DFT results

compound & symmetry & method & result \\
\hline
O6Sr2TaZr & R-3, rhombohedral & OFR2 & unit cell volume (hexagonal axes) 402.7 Å³; number of formula units Z 3; volume per atom 13.42 Å³ \\
RbKScF5 & Pmmm & PET-MAD-S 1.6 (machine-learned potential) & unit cell volume (8 atoms) 153.8 Å³; volume per atom 19.22 Å³ \\
Ag2In2Se3Te & C2, monoclinic & SevenNet-0 (machine-learned potential) & unit cell volume 489.0 Å³; number of formula units Z 2 \\
Al9P & Pmm2, orthorhombic & DFT (r2SCAN) & unit cell volume 342.8 Å³; number of atoms in the cell 20 \\
LuPt2Si & Pnma, orthorhombic & DFT (r2SCAN) & unit cell volume (Z = 4) 269.3 Å³; volume per atom 16.83 Å³ \\
Bi2GeTe4 & I-4m2, tetragonal & DFT-PBE & unit cell volume 486.6 Å³; number of formula units Z 2 \\
NiAs-type rhodium monotelluride & - & PET-OMat-S (machine-learned potential) & unit cell volume (4 atoms) 81.31 Å³ \\
Ca2SeTe & P-6m2, hexagonal & r2SCAN+rVV10 & unit cell volume 116.5 Å³; number of atoms in the cell 4 \\